SbTe3 [#12]
functional: r2SCAN+rVV10
resistivity × MFP, worst axis: 8.14 ×10⁻¹⁶ Ω m²

Sc4GeCl6 [Pbam]
functional: r2SCAN+rVV10
resistivity × MFP, worst axis: 553 ×10⁻¹⁶ Ω m²

Mg4NiO4(OH)2 [#164]
functional: r2SCAN+U+rVV10
mean net atomic charge of Mg from Bader analysis: 1.75 e
mean net atomic charge of Ni from Bader analysis: 1.27 e
mean net atomic charge of O from Bader analysis: -1.56 e
mean net atomic charge of H from Bader analysis: 0.56 e

KAgF3 (potassium silver trifluoride) [#62]
functional: r²SCAN
energy separation to the next valence band of the same spin: 0.54 eV